MnP-type PdSi (Pnma) by PBE => volume of the conventional unit cell (Z = 4) 121.0 Å³